{"compound": "CrB-type VB", "space_group": "Cmcm", "method": "PET-OMAD-S (machine-learned potential)", "unit cell volume [Å³]": 70.89, "number of atoms in the cell": 8}
{"compound": "HfZrCrMo3", "space_group": "R3m", "method": "DFT-PBEsol", "unit cell volume (hexagonal axes, Z = 3) [Å³]": 303.9}
{"compound": "tetragonal Cu3Se2", "space_group": "#113", "method": "DFT-PBEsol", "unit cell volume [Å³]": 168.6, "number of atoms in the cell": 10}
{"compound": "orthorhombic RuGa2", "space_group": "#70", "method": "revPBE0", "unit cell volume (24 atoms) [Å³]": 338.3}
{"compound": "rhombohedral MnTeO3", "space_group": "#161", "method": "r²SCAN+rVV10", "unit cell volume (hexagonal axes) [Å³]": 412.8, "number of formula units Z": 6, "volume per atom [Å³]": 13.76}
{"compound": "Magnéli phase Ti4O7", "method": "AM05", "unit cell volume [Å³]": 228.8, "number of atoms in the cell": 22, "volume per atom [Å³]": 10.40}
{"compound": "Ni2AgGa2", "space_group": "P-3m1", "method": "DFT (LDA)", "unit cell volume [Å³]": 69.33, "number of formula units Z": 1}
{"compound": "cubic LaPd6Pb", "space_group": "#225", "method": "DFT-r2SCAN", "unit cell volume [Å³]": 563.5, "number of formula units Z": 4}
{"compound": "tetragonal MgGa2S4", "space_group": "#111", "method": "PBEsol+D3(BJ)-ATM", "unit cell volume (7 atoms) [Å³]": 146.2, "volume per atom [Å³]": 20.88}
{"compound": "Ti2RuNiBi2", "space_group": "I-42d", "method": "LC-ωPBE", "unit cell volume [Å³]": 438.8, "number of atoms in the cell": 24}
{"compound": "tetragonal B4SbAs2P", "space_group": "#111", "method": "GFN1-xTB (tight binding)", "unit cell volume [Å³]": 108.8, "number of atoms in the cell": 8, "volume per atom [Å³]": 13.60}
{"compound": "orthorhombic La2SnTe3", "space_group": "#49", "method": "HSEsol", "unit cell volume [Å³]": 365.2, "number of formula units Z": 2}
{"compound": "V3Ir", "space_group": "Fm-3m", "method": "DFT (LDA)", "unit cell volume [Å³]": 204.6, "number of formula units Z": 4}
{"compound": "monoclinic BaLa2F8", "space_group": "#12", "method": "r²SCAN+rVV10", "unit cell volume [Å³]": 346.1, "number of formula units Z": 2}
{"compound": "kesterite Cu2ZnSiS4", "space_group": "I-4", "method": "DFT-r2SCAN", "unit cell volume [Å³]": 288.0, "number of atoms in the cell": 16, "volume per atom [Å³]": 18.00}
{"compound": "MgZn4O5", "space_group": "I-4m2", "method": "DFT-PBEsol", "unit cell volume [Å³]": 236.9, "number of formula units Z": 2}